Experimentally, Al2Te3 (phase not stated) has a formation enthalpy of -78 kcal/mol (298 K, combustion microbomb calorimetry). At the r²SCAN+rVV10 level, monoclinic Al₂Te₃ (space group P2₁/c) shows an energy of formation of -0.53 eV per atom.
At the DFT-r2SCAN level, tetragonal InRu₂Ti (space group P4/mmm) shows an energy of formation of -0.46 eV per atom.
According to DFT-r2SCAN, orthorhombic Mo₂Na₂O₁₀U (space group P2₁2₁2₁) has an energy of formation of -2.48 eV per atom.
At the DFT-r2SCAN level, M'-GdO₄Ta (remark: doubtful: it includes the strain energy of another functional's geometry) shows an energy of formation of -3.54 eV per atom.